Calculated properties

- Sc3Mg3PdAu2 [P-62m]: r2SCAN bulk modulus 86 GPa
- C8H10ClN3O [P-1]: r2SCAN+rVV10 bulk modulus 15 GPa
- BaAgPdZn2 [F222]: r2SCAN bulk modulus 57 GPa
- CaNiCuSi [P-6m2]: PET-OMat-S (machine-learned potential) bulk modulus 74 GPa
- MgTi2W [P4/mmm]: SevenNet-0 (machine-learned potential) (remark: doubtful: it relaxed to a cell whose proportions differ from the given one's by over 8%) bulk modulus 93 GPa
- Zr5Ir [C2/m]: r2SCAN bulk modulus 106 GPa
- PdCrTe4 [C2/m]: r2SCAN+rVV10 bulk modulus 44 GPa
- Pb2ZnCoGe2O8 [P3]: r2SCAN+U bulk modulus 47 GPa